Ti2FePdSb2 [I-42d] by HSE -> unit-cell volume (Z = 4) 427.5 Å³, volume per atom 17.81 Å³
ScPdPtZn [I-4m2] by r²SCAN -> cell volume (8 atoms) 125.0 Å³
zinc-blende ZnS by PBEsol+D3 -> unit cell volume 149.6 Å³, number of formula units Z 4
Ge2Si [P3m1] by PET-OMat-S (machine-learned potential) -> cell volume V (6 atoms) 135.3 Å³
monoclinic yttrium scandium indium nitride (YSc₄InN₆) [P2/m, No. 10] by PET-MAD-S 1.6 (machine-learned potential) -> unit cell volume (Z = 1) 144.8 Å³, volume per atom 12.07 Å³
monoclinic Al₃BAs₄ [Cm, No. 8] by rev-vdW-DF2 -> volume of the conventional unit cell 332.6 Å³, number of atoms in the cell 16, volume per atom 20.78 Å³
monoclinic W₂Re₂S₇Te [Pm, No. 6] by rVV10 -> volume of the unit cell 232.6 Å³, number of formula units Z 1
orthorhombic Si₄CGe₃ [Amm2, No. 38] by PET-OMat-S (machine-learned potential) -> unit cell volume 297.2 Å³, number of atoms in the cell 16, volume per atom 18.57 Å³
tetragonal beryllium mercury sulfide (BeHg₃S₄) [I4̄2m, No. 121] by MS0 -> volume of the unit cell (16 atoms) 357.8 Å³
rhombohedral Al₂AsSb [R3m, No. 160] by GGA-PBEsol -> unit cell volume (hexagonal axes) 312.6 Å³, number of atoms in the cell 12, volume per atom 26.05 Å³
C15 ZrFe₂ [Fd3̄m, No. 227] by MACE-MPA-0 (machine-learned potential) -> volume of the conventional unit cell (24 atoms) 353.0 Å³
hexagonal intermetallic UPt₂Al₃ [P6/mmm, No. 191] by HISS (remark: not the ground state; doubtful) -> unit cell volume 106.3 Å³, number of atoms in the cell 6